Simulation summary

Calculations on tetragonal AlLaSrO4 (#107) with DFT-PBE yield a unit cell volume of 182.4 Å³ and a number of formula units Z of 2.

With DFT-PBEsol, we obtain for Ca2RuAg3O6 (C2/m) a cell volume of 350.3 Å³ and a number of formula units Z of 2.

With revTPSS, we obtain for UN (Fm-3m) a unit cell volume of 112.8 Å³, a number of atoms in the cell of 8 and a volume per atom of 14.10 Å³.

Calculations on Si5GeSn4 (R3m) with LAK yield a cell volume (hexagonal axes) of 813.1 Å³ and a number of formula units Z of 3.

Calculations on trigonal K2HfB2O6 (#147) with DFT-r2SCAN yield a unit cell volume of 454.7 Å³ and a number of atoms in the cell of 33.

With DFT-r2SCAN, we obtain for tetragonal PdBeS2 (#115) a unit-cell volume of 265.8 Å³ and a number of atoms in the cell of 16.

With DFT-PBEsol, we obtain for monoclinic ReCrRh6As8 (#8) a volume of the unit cell of 486.1 Å³, a number of formula units Z of 2 and a volume per atom of 15.19 Å³.

Calculations on NiAs-type SnIr with DFT-PBE yield a unit cell volume (Z = 2) of 79.77 Å³ and a volume per atom of 19.94 Å³.